DFT results

| Compound | Symmetry | Method | Result |
|---|---|---|---|
| lanthanum tin chloride La₇SnCl₁₂ | R-3 | r2SCAN+rVV10 | shortest La–Cl distance 2.91 Å; shortest La–Sn distance 3.23 Å |
| ordered Sn₀.₂₅Ge₀.₇₅Te | Pmmm | r2SCAN+rVV10 | shortest Ge–Te distance 2.95 Å; shortest Sn–Te distance 3.02 Å |
| BCa₂Pd₆Si | R-3m | r2SCAN | shortest Pd–B distance 2.08 Å; shortest Pd–Si distance 2.44 Å; shortest Ca–Pd distance 3.02 Å |
| TiNb4Mn5 | P4/mmm | r2SCAN | shortest Nb–Mn distance 2.60 Å; shortest Ti–Mn distance 2.62 Å |
| scandium gold gallium oxide Sc₄AuGaO | Cmcm | r2SCAN | shortest Sc–O distance 2.16 Å; shortest Sc–Au distance 2.63 Å; shortest Sc–Ga distance 2.74 Å |
| hafnium zirconium oxide HfZrO | P2₁/c | r2SCAN | shortest Hf–O distance 2.25 Å; shortest Zr–O distance 2.29 Å |
| AgIn intermetallic | C2/m | r2SCAN | shortest Ag–In distance 2.90 Å |
| SrYIn intermetallic | I4/mmm | r2SCAN | shortest Y–In distance 3.16 Å; shortest Sr–In distance 3.36 Å |
| Ca2AgAuBi2 | Pm | r2SCAN+rVV10 | shortest Ca–Au distance 2.95 Å; shortest Au–Bi distance 2.96 Å; shortest Ag–Bi distance 2.97 Å; shortest Ca–Ag distance 2.98 Å |
| calcium platinum phosphide CaPtP₂ | P2/m | r2SCAN | nearest-neighbour P–P distance 2.24 Å; shortest Pt–P distance 2.38 Å; shortest Ca–P distance 2.86 Å |
| O₈PdRbS₂ | C2/m | r2SCAN | shortest S–O distance 1.45 Å; shortest Pd–O distance 2.03 Å; shortest Rb–O distance 2.96 Å |
| Cu2GaAlO4 | P-3m1 | r2SCAN | shortest Cu–O distance 1.85 Å; shortest Al–O distance 1.93 Å; shortest Ga–O distance 1.97 Å |
| Sr₆Zn₅Ga intermetallic | Cmmm | r2SCAN | shortest Sr–Zn distance 3.33 Å; shortest Sr–Ga distance 3.36 Å |
| Ca2LaRh9 | R-3m | r2SCAN | nearest-neighbour Rh–Rh distance 2.61 Å; shortest La–Rh distance 3.05 Å; shortest Ca–Rh distance 3.06 Å |
| C₂FeO₆Tl | R-3 | r2SCAN+U | shortest C–O distance 1.28 Å; shortest Fe–O distance 2.01 Å; shortest Tl–O distance 2.85 Å |
| Se₂Si₂Y₅ | Cmce | r2SCAN | nearest-neighbour Si–Si distance 2.73 Å; shortest Y–Si distance 2.94 Å; shortest Y–Se distance 2.95 Å |
| silver copper chloride AgCu₂Cl₆ | P-1 | r2SCAN+U+rVV10 | shortest Cu–Cl distance 2.27 Å; shortest Ag–Cl distance 2.47 Å |
| Hf₅Co₂Au intermetallic | I4/mcm | r2SCAN | shortest Hf–Co distance 2.60 Å; shortest Hf–Au distance 2.85 Å |
| CS₃Sc₄ | Cmmm | r2SCAN | shortest Sc–C distance 2.31 Å; shortest Sc–S distance 2.56 Å |